Simulation summary

DFT (r2SCAN) run on AlGd3MnS7 in P6_3 finished: n(S 3p) per atom summed over filled states = 4.8, centroid of the occupied S 3p PDOS (E_VBM = 0) = -2.77 eV
DFT (r2SCAN) run on Ti5WMn6 in Cmmm finished: Vzz(W) = -1.08 ×10²¹ V/m², W-site field-gradient asymmetry parameter = 0.42
DFT-PBEsol run on CuBSSe in Cc, -0.8% biaxial strain in the (100) plane finished: volume per atom = 15 Å³/atom
r²SCAN+rVV10 run on Ca3Bi2Sb in P63/mcm finished: bare plasma frequency ωpl = 4.70 eV, root-mean-square Fermi velocity = 10.4 ×10⁵ m/s, product of electrical resistivity ρ and carrier mean free path λ = 27.3 ×10⁻¹⁶ Ω m², smallest principal plasma frequency = 1.52 eV, largest principal plasma frequency = 7.85 eV, ρλ product along the best axis = 11.2 ×10⁻¹⁶ Ω m²
DFT (r2SCAN) run on Al5Rh6Zr in Cmmm finished: dNN(Rh–Al) = 2.57 Å, dNN(Zr–Rh) = 2.68 Å
DFT (r2SCAN) run on Ta5N6 in P63/mcm finished: linear thermal expansion coefficient αa at 300 K = 5.7 ×10⁻⁶ K⁻¹, αb (300 K) = 5.7 ×10⁻⁶ K⁻¹, linear thermal expansion coefficient along the c axis at 300 K = 5.5 ×10⁻⁶ K⁻¹
DFT (r2SCAN) run on HfMgS6Sc2 in R3 finished: Fröhlich α (electrons) = 1.91, electron polaron binding energy = 87 meV, electron-polaron mass m_pol = 1.7 m₀, valence-band Fröhlich constant = 1.32, polaron binding energy for holes = 60 meV, hole polaron effective mass = 0.79 m₀
hybrid DFT (HSE06) run on C11H13ClN2O2 in P2_1, point defect F(O), Wyckoff site 2a, x = 0.41, y = 0.21, z = 0.93 finished: trap level Et − Ev (1+/0) = 1.28 eV, trap depth Ec − Et (1+/0) = 2.89 eV, trap level Et − Ev (0/1−) = 3.50 eV, trap depth Ec − Et (0/1−) = 0.67 eV